Simulation summary

Task: estimate the HSE06+SOC result for holes in zircon-type HfSiO₄.
Answer: absolute Seebeck coefficient S(T = 300 K) at doping level N = 1e+18 cm⁻³ 636 μV K⁻¹, absolute Seebeck coefficient S(T = 300 K) at doping level N = 1e+19 cm⁻³ 438 μV K⁻¹, absolute Seebeck coefficient S(T = 300 K) at doping level N = 1e+20 cm⁻³ 244 μV K⁻¹ and absolute Seebeck coefficient S(T = 300 K) at doping level N = 1e+21 cm⁻³ 100 μV K⁻¹

Q: What does HSE06+SOC give for electrons in c-Zr3N4 [I-43d]?
A: The absolute Seebeck coefficient S(T = 300 K) at doping level N = 1e+18 cm⁻³ is -434 μV K⁻¹, the absolute Seebeck coefficient S(T = 300 K) at doping level N = 1e+19 cm⁻³ is -241 μV K⁻¹, the absolute Seebeck coefficient S(T = 300 K) at doping level N = 1e+20 cm⁻³ is -85 μV K⁻¹ and the absolute Seebeck coefficient S(T = 300 K) at doping level N = 1e+21 cm⁻³ is -22 μV K⁻¹.

Task: estimate the HSE06+SOC result for CB electrons in ZnGaAlTe₃Se [#1].
Answer: absolute Seebeck coefficient S(T = 300 K) at doping level N = 1e+18 cm⁻³ -385 μV K⁻¹, absolute Seebeck coefficient S(T = 300 K) at doping level N = 1e+19 cm⁻³ -198 μV K⁻¹, absolute Seebeck coefficient S(T = 300 K) at doping level N = 1e+20 cm⁻³ -85 μV K⁻¹ and absolute Seebeck coefficient S(T = 300 K) at doping level N = 1e+21 cm⁻³ -34 μV K⁻¹

Q: What does HSE06+SOC give for holes in Zn3Mo2O9 [P21/m]?
A: The absolute Seebeck coefficient S(T = 300 K) at doping level N = 1e+18 cm⁻³ is 623 μV K⁻¹, the absolute Seebeck coefficient S(T = 300 K) at doping level N = 1e+19 cm⁻³ is 425 μV K⁻¹, the absolute Seebeck coefficient S(T = 300 K) at doping level N = 1e+20 cm⁻³ is 232 μV K⁻¹ and the absolute Seebeck coefficient S(T = 300 K) at doping level N = 1e+21 cm⁻³ is 65 μV K⁻¹.

Q: What does HSE06+SOC give for CB electrons in Ca(OH)₂ [#164]?
A: The absolute Seebeck coefficient S(T = 300 K) at doping level N = 1e+18 cm⁻³ is -402 μV K⁻¹, the absolute Seebeck coefficient S(T = 300 K) at doping level N = 1e+19 cm⁻³ is -212 μV K⁻¹ and the absolute Seebeck coefficient S(T = 300 K) at doping level N = 1e+20 cm⁻³ is -68 μV K⁻¹.

Q: What does r2SCAN+SOC give for CB electrons in RbMgBO₃ [#198]?
A: The absolute Seebeck coefficient S(T = 300 K) at doping level N = 1e+18 cm⁻³ is -407 μV K⁻¹, the absolute Seebeck coefficient S(T = 300 K) at doping level N = 1e+19 cm⁻³ is -216 μV K⁻¹ and the absolute Seebeck coefficient S(T = 300 K) at doping level N = 1e+20 cm⁻³ is -70 μV K⁻¹.

Q: What does HSE06+SOC give for holes in Sc₂GeSe₄ [#227]?
A: The absolute Seebeck coefficient S(T = 300 K) at doping level N = 1e+18 cm⁻³ is 596 μV K⁻¹, the absolute Seebeck coefficient S(T = 300 K) at doping level N = 1e+19 cm⁻³ is 399 μV K⁻¹, the absolute Seebeck coefficient S(T = 300 K) at doping level N = 1e+20 cm⁻³ is 216 μV K⁻¹ and the absolute Seebeck coefficient S(T = 300 K) at doping level N = 1e+21 cm⁻³ is 69 μV K⁻¹.

Task: estimate the HSE06+SOC result for electrons in Zn3BeO4 [Pmn21].
Answer: absolute Seebeck coefficient S(T = 300 K) at doping level N = 1e+18 cm⁻³ -348 μV K⁻¹, absolute Seebeck coefficient S(T = 300 K) at doping level N = 1e+19 cm⁻³ -164 μV K⁻¹ and absolute Seebeck coefficient S(T = 300 K) at doping level N = 1e+20 cm⁻³ -46 μV K⁻¹

Task: estimate the r2SCAN+SOC result for holes in Lu₃TlC [#221] (remark: The undoped crystal's own electrons and holes change the coefficient by 10 μV/K or more up to 10²⁰ per cm³ at 300 K, up to 10²⁰ at 600 K and up to 10²¹ at 900 K, and the second set's often at heavier doping and lower temperature too. Those values, of which some even have their sign reversed, hang on the overlap, and on giving electrons and holes the same relaxation time. r2SCAN can close a real gap. HSE06 gives these bands no gap).
Answer: absolute Seebeck coefficient S(T = 300 K) at doping level N = 1e+18 cm⁻³ -64 μV K⁻¹, absolute Seebeck coefficient S(T = 300 K) at doping level N = 1e+19 cm⁻³ -59 μV K⁻¹, absolute Seebeck coefficient S(T = 300 K) at doping level N = 1e+20 cm⁻³ 24 μV K⁻¹ and absolute Seebeck coefficient S(T = 300 K) at doping level N = 1e+21 cm⁻³ 57 μV K⁻¹

Q: What does r2SCAN+SOC give for electrons in InGaAl2O6 [C2/c]?
A: The absolute Seebeck coefficient S(T = 300 K) at doping level N = 1e+18 cm⁻³ is -359 μV K⁻¹, the absolute Seebeck coefficient S(T = 300 K) at doping level N = 1e+19 cm⁻³ is -174 μV K⁻¹ and the absolute Seebeck coefficient S(T = 300 K) at doping level N = 1e+20 cm⁻³ is -50 μV K⁻¹.

Q: What does r2SCAN+SOC give for holes in half-Heusler YNiSb (remark: The undoped crystal's own electrons and holes change the coefficient by 10 μV/K or more up to 10¹⁹ per cm³ at 600 K and up to 10²⁰ at 900 K, and the second set's often at heavier doping and lower temperature too. Those values hang on the gap, and on giving electrons and holes the same relaxation time. HSE06 gives these bands a gap of 0.39 eV)?
A: The absolute Seebeck coefficient S(T = 300 K) at doping level N = 1e+18 cm⁻³ is 447 μV K⁻¹, the absolute Seebeck coefficient S(T = 300 K) at doping level N = 1e+19 cm⁻³ is 257 μV K⁻¹, the absolute Seebeck coefficient S(T = 300 K) at doping level N = 1e+20 cm⁻³ is 108 μV K⁻¹ and the absolute Seebeck coefficient S(T = 300 K) at doping level N = 1e+21 cm⁻³ is 33 μV K⁻¹.

Task: estimate the r2SCAN+SOC result for electrons in Fe(C4H4N8)(SCN)2·2H2O [P-1] (remark: The undoped crystal's own electrons and holes change the coefficient by 10 μV/K or more up to 10¹⁹ per cm³ at 600 K and up to 10²⁰ at 900 K, and the second set's often at heavier doping and lower temperature too. Those values hang on the gap, and on giving electrons and holes the same relaxation time. r2SCAN usually makes a gap too narrow; The electrons are so heavy that they may hop rather than move in bands, which the calculation assumes).
Answer: absolute Seebeck coefficient S(T = 300 K) at doping level N = 1e+18 cm⁻³ -702 μV K⁻¹, absolute Seebeck coefficient S(T = 300 K) at doping level N = 1e+19 cm⁻³ -504 μV K⁻¹, absolute Seebeck coefficient S(T = 300 K) at doping level N = 1e+20 cm⁻³ -307 μV K⁻¹ and absolute Seebeck coefficient S(T = 300 K) at doping level N = 1e+21 cm⁻³ -114 μV K⁻¹

Q: What does r2SCAN+SOC give for holes in BiTeS [#12] (remark: The undoped crystal's own electrons and holes change the coefficient by 10 μV/K or more up to 10²⁰ per cm³ at 300 K, up to 10²⁰ at 600 K and up to 10²¹ at 900 K, and the second set's often at heavier doping and lower temperature too. Those values, of which some even have their sign reversed, hang on the overlap, and on giving electrons and holes the same relaxation time. r2SCAN can close a real gap. HSE06 gives these bands no gap)?
A: The absolute Seebeck coefficient S(T = 300 K) at doping level N = 1e+18 cm⁻³ is -77 μV K⁻¹, the absolute Seebeck coefficient S(T = 300 K) at doping level N = 1e+19 cm⁻³ is -74 μV K⁻¹, the absolute Seebeck coefficient S(T = 300 K) at doping level N = 1e+20 cm⁻³ is -32 μV K⁻¹ and the absolute Seebeck coefficient S(T = 300 K) at doping level N = 1e+21 cm⁻³ is 19 μV K⁻¹.

Q: What does DFT-HSE06 give for holes in SmIrSi₃ [#107]?
A: The absolute Seebeck coefficient S(T = 300 K) at doping level N = 1e+18 cm⁻³ is 4 μV K⁻¹, the absolute Seebeck coefficient S(T = 300 K) at doping level N = 1e+19 cm⁻³ is 4 μV K⁻¹, the absolute Seebeck coefficient S(T = 300 K) at doping level N = 1e+20 cm⁻³ is 4 μV K⁻¹ and the absolute Seebeck coefficient S(T = 300 K) at doping level N = 1e+21 cm⁻³ is 3 μV K⁻¹.

Q: What does DFT-HSE06 give for holes in SmPdAs [P63mc]?
A: The absolute Seebeck coefficient S(T = 300 K) at doping level N = 1e+18 cm⁻³ is -15 μV K⁻¹, the absolute Seebeck coefficient S(T = 300 K) at doping level N = 1e+19 cm⁻³ is -14 μV K⁻¹, the absolute Seebeck coefficient S(T = 300 K) at doping level N = 1e+20 cm⁻³ is -6 μV K⁻¹ and the absolute Seebeck coefficient S(T = 300 K) at doping level N = 1e+21 cm⁻³ is 11 μV K⁻¹.

Q: What does HSE06+SOC give for holes in Ba₂H₃Br [#164]?
A: The absolute Seebeck coefficient S(T = 300 K) at doping level N = 1e+18 cm⁻³ is 483 μV K⁻¹, the absolute Seebeck coefficient S(T = 300 K) at doping level N = 1e+19 cm⁻³ is 287 μV K⁻¹ and the absolute Seebeck coefficient S(T = 300 K) at doping level N = 1e+20 cm⁻³ is 103 μV K⁻¹.

Q: What does r2SCAN+SOC give for CB electrons in Mg₃Sn₂O₇ [#36]?
A: The absolute Seebeck coefficient S(T = 300 K) at doping level N = 1e+18 cm⁻³ is -350 μV K⁻¹, the absolute Seebeck coefficient S(T = 300 K) at doping level N = 1e+19 cm⁻³ is -166 μV K⁻¹ and the absolute Seebeck coefficient S(T = 300 K) at doping level N = 1e+20 cm⁻³ is -47 μV K⁻¹.

Task: estimate the r2SCAN+SOC result for holes in SiO₂ [#182].
Answer: absolute Seebeck coefficient S(T = 300 K) at doping level N = 1e+18 cm⁻³ 702 μV K⁻¹, absolute Seebeck coefficient S(T = 300 K) at doping level N = 1e+19 cm⁻³ 505 μV K⁻¹, absolute Seebeck coefficient S(T = 300 K) at doping level N = 1e+20 cm⁻³ 313 μV K⁻¹ and absolute Seebeck coefficient S(T = 300 K) at doping level N = 1e+21 cm⁻³ 152 μV K⁻¹

Q: What does r2SCAN+SOC give for CB electrons in 2H-MoS₂ [#194] (remark: The undoped crystal's own electrons and holes change the coefficient by 10 μV/K or more up to 10¹⁸ per cm³ at 900 K, and the second set's often at heavier doping and lower temperature too. Those values hang on the gap, and on giving electrons and holes the same relaxation time. r2SCAN usually makes a gap too narrow. HSE06 gives these bands a gap of 1.46 eV)?
A: The absolute Seebeck coefficient S(T = 300 K) at doping level N = 1e+18 cm⁻³ is -644 μV K⁻¹, the absolute Seebeck coefficient S(T = 300 K) at doping level N = 1e+19 cm⁻³ is -447 μV K⁻¹, the absolute Seebeck coefficient S(T = 300 K) at doping level N = 1e+20 cm⁻³ is -257 μV K⁻¹ and the absolute Seebeck coefficient S(T = 300 K) at doping level N = 1e+21 cm⁻³ is -94 μV K⁻¹.

Task: estimate the r2SCAN+SOC result for CB electrons in ordered Hg₀.₅Cd₀.₅Se [#31] (remark: The undoped crystal's own electrons and holes change the coefficient by 10 μV/K or more up to 10¹⁸ per cm³ at 600 K and up to 10¹⁹ at 900 K, and the second set's often at heavier doping and lower temperature too. Those values hang on the gap, and on giving electrons and holes the same relaxation time. r2SCAN usually makes a gap too narrow. HSE06 gives these bands a gap of 0.56 eV).
Answer: absolute Seebeck coefficient S(T = 300 K) at doping level N = 1e+18 cm⁻³ -97 μV K⁻¹ and absolute Seebeck coefficient S(T = 300 K) at doping level N = 1e+19 cm⁻³ -40 μV K⁻¹

Q: What does HSE06+SOC give for CB electrons in Na₂HPO₃ [#14]?
A: The absolute Seebeck coefficient S(T = 300 K) at doping level N = 1e+18 cm⁻³ is -594 μV K⁻¹, the absolute Seebeck coefficient S(T = 300 K) at doping level N = 1e+19 cm⁻³ is -396 μV K⁻¹, the absolute Seebeck coefficient S(T = 300 K) at doping level N = 1e+20 cm⁻³ is -203 μV K⁻¹ and the absolute Seebeck coefficient S(T = 300 K) at doping level N = 1e+21 cm⁻³ is -52 μV K⁻¹.

Task: estimate the HSE06+SOC result for CB electrons in CsSb₂S₄ [#2].
Answer: absolute Seebeck coefficient S(T = 300 K) at doping level N = 1e+18 cm⁻³ -480 μV K⁻¹, absolute Seebeck coefficient S(T = 300 K) at doping level N = 1e+19 cm⁻³ -285 μV K⁻¹, absolute Seebeck coefficient S(T = 300 K) at doping level N = 1e+20 cm⁻³ -111 μV K⁻¹ and absolute Seebeck coefficient S(T = 300 K) at doping level N = 1e+21 cm⁻³ -18 μV K⁻¹

Q: What does r2SCAN+SOC give for CB electrons in SrZr(PO₄)₂ [#2] (remark: The electrons are so heavy that they may hop rather than move in bands, which the calculation assumes)?
A: The absolute Seebeck coefficient S(T = 300 K) at doping level N = 1e+18 cm⁻³ is -729 μV K⁻¹, the absolute Seebeck coefficient S(T = 300 K) at doping level N = 1e+19 cm⁻³ is -531 μV K⁻¹, the absolute Seebeck coefficient S(T = 300 K) at doping level N = 1e+20 cm⁻³ is -333 μV K⁻¹ and the absolute Seebeck coefficient S(T = 300 K) at doping level N = 1e+21 cm⁻³ is -145 μV K⁻¹.

Task: estimate the HSE06+SOC result for electrons in AgAlTeS [Cc].
Answer: absolute Seebeck coefficient S(T = 300 K) at doping level N = 1e+18 cm⁻³ -279 μV K⁻¹, absolute Seebeck coefficient S(T = 300 K) at doping level N = 1e+19 cm⁻³ -111 μV K⁻¹ and absolute Seebeck coefficient S(T = 300 K) at doping level N = 1e+20 cm⁻³ -29 μV K⁻¹

Q: What does r2SCAN+SOC give for holes in Ba₃Sn₂ [#96] (remark: The undoped crystal's own electrons and holes change the coefficient by 10 μV/K or more up to 10¹⁹ per cm³ at 600 K and up to 10²⁰ at 900 K, and the second set's often at heavier doping and lower temperature too. Those values, of which some even have their sign reversed, hang on the gap, and on giving electrons and holes the same relaxation time. r2SCAN usually makes a gap too narrow. HSE06 gives these bands a gap of 0.71 eV)?
A: The absolute Seebeck coefficient S(T = 300 K) at doping level N = 1e+18 cm⁻³ is 660 μV K⁻¹, the absolute Seebeck coefficient S(T = 300 K) at doping level N = 1e+19 cm⁻³ is 462 μV K⁻¹, the absolute Seebeck coefficient S(T = 300 K) at doping level N = 1e+20 cm⁻³ is 266 μV K⁻¹ and the absolute Seebeck coefficient S(T = 300 K) at doping level N = 1e+21 cm⁻³ is 82 μV K⁻¹.

Q: What does r2SCAN+SOC give for CB electrons in BaAl(BO₃)F₂ [#176]?
A: The absolute Seebeck coefficient S(T = 300 K) at doping level N = 1e+18 cm⁻³ is -394 μV K⁻¹, the absolute Seebeck coefficient S(T = 300 K) at doping level N = 1e+19 cm⁻³ is -203 μV K⁻¹, the absolute Seebeck coefficient S(T = 300 K) at doping level N = 1e+20 cm⁻³ is -61 μV K⁻¹ and the absolute Seebeck coefficient S(T = 300 K) at doping level N = 1e+21 cm⁻³ is -50 μV K⁻¹.

Task: estimate the r2SCAN+SOC result for holes in HfS2 [Fd-3m] (remark: The undoped crystal's own electrons and holes change the coefficient by 10 μV/K or more up to 10¹⁸ per cm³ at 900 K, and the second set's often at heavier doping and lower temperature too. Those values hang on the gap, and on giving electrons and holes the same relaxation time. r2SCAN usually makes a gap too narrow. HSE06 gives these bands a gap of 1.37 eV).
Answer: absolute Seebeck coefficient S(T = 300 K) at doping level N = 1e+18 cm⁻³ 536 μV K⁻¹, absolute Seebeck coefficient S(T = 300 K) at doping level N = 1e+19 cm⁻³ 340 μV K⁻¹, absolute Seebeck coefficient S(T = 300 K) at doping level N = 1e+20 cm⁻³ 164 μV K⁻¹ and absolute Seebeck coefficient S(T = 300 K) at doping level N = 1e+21 cm⁻³ 68 μV K⁻¹

Q: What does HSE06+SOC give for CB electrons in Ba₃Pt₂ZrO₉ [#194]?
A: The absolute Seebeck coefficient S(T = 300 K) at doping level N = 1e+18 cm⁻³ is -639 μV K⁻¹, the absolute Seebeck coefficient S(T = 300 K) at doping level N = 1e+19 cm⁻³ is -443 μV K⁻¹, the absolute Seebeck coefficient S(T = 300 K) at doping level N = 1e+20 cm⁻³ is -262 μV K⁻¹ and the absolute Seebeck coefficient S(T = 300 K) at doping level N = 1e+21 cm⁻³ is -128 μV K⁻¹.

Q: What does HSE06+SOC give for holes in PdP₂O₆ [#15] (remark: The holes are so heavy that they may hop rather than move in bands, which the calculation assumes)?
A: The absolute Seebeck coefficient S(T = 300 K) at doping level N = 1e+18 cm⁻³ is 805 μV K⁻¹, the absolute Seebeck coefficient S(T = 300 K) at doping level N = 1e+19 cm⁻³ is 606 μV K⁻¹, the absolute Seebeck coefficient S(T = 300 K) at doping level N = 1e+20 cm⁻³ is 408 μV K⁻¹ and the absolute Seebeck coefficient S(T = 300 K) at doping level N = 1e+21 cm⁻³ is 207 μV K⁻¹.

Task: estimate the r2SCAN+SOC result for holes in Ba₃CrN₃ [#176] (remark: The undoped crystal's own electrons and holes change the coefficient by 10 μV/K or more up to 10²⁰ per cm³ at 300 K, up to 10²¹ at 600 K and up to 10²¹ at 900 K, and the second set's often at heavier doping and lower temperature too. Those values, of which some even have their sign reversed, hang on the overlap, and on giving electrons and holes the same relaxation time. r2SCAN can close a real gap. HSE06 gives these bands no gap).
Answer: absolute Seebeck coefficient S(T = 300 K) at doping level N = 1e+18 cm⁻³ -14 μV K⁻¹, absolute Seebeck coefficient S(T = 300 K) at doping level N = 1e+19 cm⁻³ -14 μV K⁻¹, absolute Seebeck coefficient S(T = 300 K) at doping level N = 1e+20 cm⁻³ -13 μV K⁻¹ and absolute Seebeck coefficient S(T = 300 K) at doping level N = 1e+21 cm⁻³ -15 μV K⁻¹

Q: What does HSE06+SOC give for CB electrons in TeSe₅ [#5]?
A: The absolute Seebeck coefficient S(T = 300 K) at doping level N = 1e+18 cm⁻³ is -360 μV K⁻¹, the absolute Seebeck coefficient S(T = 300 K) at doping level N = 1e+19 cm⁻³ is -177 μV K⁻¹, the absolute Seebeck coefficient S(T = 300 K) at doping level N = 1e+20 cm⁻³ is -68 μV K⁻¹ and the absolute Seebeck coefficient S(T = 300 K) at doping level N = 1e+21 cm⁻³ is -45 μV K⁻¹.

Q: What does HSE06+SOC give for CB electrons in LuNbO₄ [#13]?
A: The absolute Seebeck coefficient S(T = 300 K) at doping level N = 1e+18 cm⁻³ is -678 μV K⁻¹, the absolute Seebeck coefficient S(T = 300 K) at doping level N = 1e+19 cm⁻³ is -480 μV K⁻¹, the absolute Seebeck coefficient S(T = 300 K) at doping level N = 1e+20 cm⁻³ is -284 μV K⁻¹ and the absolute Seebeck coefficient S(T = 300 K) at doping level N = 1e+21 cm⁻³ is -108 μV K⁻¹.